First-principles data

According to r²SCAN, monoclinic InRuO₄ (space group P2₁/c) has a site magnetic moment (max.) of 1.43 Bohr magnetons, a μ_0M of 0.00 T and an E(lowest non-FM order) − E(FM) of -129 meV per magnetic atom. According to r2SCAN+SOC, electrons in SrNiC2 (space group Amm2) (remark: The undoped crystal's own electrons and holes change the coefficient by 10 μV/K or more up to 10¹⁹ per cm³ at 300 K, up to 10²⁰ at 600 K and up to 10²⁰ at 900 K, and the second set's often at heavier doping and lower temperature too. Those values hang on the gap, and on giving electrons and holes the same relaxation time. r2SCAN usually makes a gap too narrow. HSE06 gives these bands a gap of 0.51 eV) has a Seebeck coefficient at room temperature and a carrier concentration of 1e+18 cm⁻³ of -70 uV/K, a Seebeck coefficient at room temperature and a carrier concentration of 1e+19 cm⁻³ of -261 uV/K, a Seebeck coefficient at room temperature and a carrier concentration of 1e+20 cm⁻³ of -205 uV/K and a Seebeck coefficient at room temperature and a carrier concentration of 1e+21 cm⁻³ of -72 uV/K. According to AFQMC on cohesion (with the RPA's size correction), orthorhombic AgCuS (space group Cmcm) has a cohesive energy from auxiliary-field quantum Monte Carlo of 3.32 eV/atom and a relative correlation contribution to the cohesive energy of 56 %. At the r²SCAN level, HfTi3As2P2 (space group P3m1) shows an atomic volume of 16.9 Å³/atom. At the r2SCAN+U level, monoclinic Cs₂Fe(CO₃)₂ (space group C2/m) shows a total magnetic moment per atom of 0.00 μB/atom. At the r²SCAN level, orthorhombic Y₂Ti₃Sn₄ (space group Pnma) shows a μ_0M of 0.16 T and a spin polarization ratio at the Fermi level of -4 %. According to Boltzmann equation in the hybrid HSE06, orthorhombic CaSc₂O₄ (space group Pnma) has a proportion of lattice thermal conductivity due to interband phonon tunnelling at room temperature (Boltzmann transport, HSE06) of 10.29 %, a lattice thermal conductivity anisotropy ratio κ_max/κ_min at room temperature (BTE, HSE06) of 2.37, a smallest principal value of the HSE06 BTE lattice thermal conductivity tensor at room temperature of 4.64 W m-1 K-1, a mean relative phonon linewidth at room temperature (BTE, HSE06) of 1.92 %, a HSE06-BTE ⟨κ_l⟩ at room temperature of 6.78 W m-1 K-1 and an isotropically averaged κ_ph for 20 nm grains at room temperature at the HSE06 level of 3.8 W m-1 K-1. According to r2SCAN+U, monoclinic Na₂PbNiF₆ (space group C2/m) has a convex hull distance ΔE_hull of 79 meV/atom, a density of 4.94 g cm⁻³ and a formation energy per atom including spin-orbit coupling of -2.554 eV/atom. At the r²SCAN level, orthorhombic PdIn₅ (space group Pmma) shows a color coordinate L* of 92, a colour parameter a* of 0.00, a b* value of 0.00 and a C*_ab of 0.00. At the r²SCAN level, tetragonal LaAu₅Ga₂Sn (space group P4/mmm) shows a 11 component of the elastic stiffness tensor in Voigt notation of 126 GPa, a 12 component of the elastic stiffness tensor in Voigt notation of 68.4 GPa, a 13 component of the elastic stiffness tensor in Voigt notation of 96.1 GPa, a 33 component of the elastic stiffness tensor in Voigt notation of 131 GPa, a 44 component of the elastic stiffness tensor in Voigt notation of 26.0 GPa and a 66 component of the elastic stiffness tensor in Voigt notation of 15.9 GPa. According to PET-OMAD-S (machine-learned potential), monoclinic K₂CdCl₄ (space group C2/m) has a ΔE_f of -1.62 eV/atom. According to r²SCAN, monoclinic InGeF₇ (space group P2₁) has a ΔE_f of -2.69 eV/atom. At the r²SCAN level, tetragonal MnZn (space group P4/nmm) shows a 3d-projected local density of states at the Fermi level per eV per manganese atom of 0.46 and a 3d-projected local density of states at the Fermi level per eV per zinc atom of 0.008. At the r²SCAN level, rhombohedral MgCd₃S₂Se₂ (space group R3m) (with the lattice vectors of MgPb₃S₂Se₂) shows a minimum optical phonon frequency ω_min at the Γ point (imaginary modes negative) of -51.30 1/cm. According to r2SCAN+SOC, FeNiPdPt (space group I-4m2) has a spin magnetization μ₀M of 1.06 T. At the r²SCAN level, orthorhombic Ba₂Ga₆O₁₁ (space group Pnnm) (remark: without LO-TO splitting) shows a highest optical phonon frequency at Γ of 806 1/cm. According to HSE, a configurationally random alloy of LuVₓRh₁₋ₓO₃ (x = 0.75) (space group Pnma) has a theoretical band gap E_g of 2.51 eV. At the r2SCAN+rVV10 level, rhombohedral Cd₄SeS₃ (space group R3m) shows a 11 component of the elastic stiffness tensor in Voigt notation of 87.1 GPa, a 12 component of the elastic stiffness tensor in Voigt notation of 49.6 GPa, a 13 component of the elastic stiffness tensor in Voigt notation of 44.5 GPa, a 33 component of the elastic stiffness tensor in Voigt notation of 92.8 GPa, a 44 component of the elastic stiffness tensor in Voigt notation of 13.3 GPa and a 14 component of the elastic stiffness tensor in Voigt notation of 7.2 GPa. According to OFR2, tetragonal TiZr₅N₆ (space group P4/mmm) has an atomic volume of 11.6 Å³/atom. At the Boltzmann equation in PBEsol level, tetragonal Li₄NpO₅ (space group I4/m) (temperature: 300) shows a PBEsol-BTE average phonon linewidth normalized by frequency at room temperature of 7.24 % and a coherence fraction κ_C/κ_L at room temperature (PBEsol, BTE) of 12.46 %. According to a dielectric-dependent hybrid+SOC, the interface of β-AlGaO₃ with β-AlInₓGa₁₋ₓO₃ (x = 0.25), (−201) orientation, at the in-plane lattice constant of β-AlGaO₃ (remark: this method failed a lab check: barrier for holes) has a valence band offset of the first layer with respect to the second layer of -0.223 eV. According to MACE-MPA-0 (machine-learned potential), orthorhombic Ti₅Co (space group Cmmm) has a minimum optical phonon frequency ω_min at the Γ point (imaginary modes negative) of 74.99 1/cm. At the rVV10 level, a freestanding sheet of VSe₂H (bilayer, 0° twist, Se atop Se) shows a theoretical minimum direct band gap of 1.605 eV. According to HSE, NaTlFeCl5 (space group C2/c) has a maximum magnitude of the atomic-sphere moment μ(Fe) of 3.94 Bohr magnetons and a maximum magnitude of the atomic-sphere moment μ(Cl) of 0.15 Bohr magnetons.